{"compound": "LaPtCuSi2", "space_group": "I-4m2", "method": "DFT-r2SCAN", "mean ε2 over 800–2500 nm (interband only, no Drude term)": 22}
{"compound": "potassium hexafluorozirconate", "space_group": "Cmcm", "method": "r2SCAN + SOC", "valence-band spin splitting [meV]": 0.00, "linear spin-splitting coefficient for holes [eV Å]": 0.00, "conduction-band spin splitting [meV]": 0.00, "linear spin-splitting coefficient of the conduction band [eV Å]": 0.00}
{"compound": "(041) Ba3Ge surface", "space_group": "Cmcm", "method": "r2SCAN+rVV10", "surface energy σ [J/m^2]": 0.4}
{"compound": "Rb2GaAs2", "space_group": "P21/c", "method": "r2SCAN+rVV10", "energy above the ground-state hull [meV atom⁻¹]": 0.0, "E_coh per atom [eV/atom]": 2.77, "D_calc [g/cm3]": 3.86}